First-principles data

When BaCuO2 in Cmcm is calculated with GGA-PBEsol, the unit-cell volume (Z = 4) is 257.3 Å³.

When cubic O₃Re is calculated with r²SCAN, the unit cell volume is 52.60 Å³ and the number of formula units Z is 1.

We ran r²SCAN on WTiGe2 in P-6m2 and found that its unit-cell volume (4 atoms) is 63.35 Å³.

We ran r2SCAN+U on monoclinic F₅Fe₃O in Pm and found that its volume of the unit cell is 211.9 Å³ and its number of formula units Z is 2.